Computed values

CaRhBi2(101) surface (P4/nmm), d_slab = 8.2 Å by HSE06 hybrid DFT -> calculated band gap 0.00 eV
LaPdZn (Pnma) by DFT (PBEsol) -> density of states within about 0.4 eV of the Fermi level 0.657 states/eV per atom
Rb2ZrCl4Br2 (I4/m) by DFT (PBEsol) -> lowest optical phonon at the zone centre (negative if imaginary) 32.43 cm⁻¹, mean electronic relative permittivity 3.175, long-wavelength refractive index (mean over directions) 1.782, birefringence (extraordinary less ordinary index) 0.052
Y2Sc3S7 (C2/m) by r2SCAN meta-GGA -> absorption of a small sphere in water (400 to 700 nm) 1.6 μm²/μm³, absorption of a small sphere in water (700 to 1350 nm) 8.6 μm²/μm³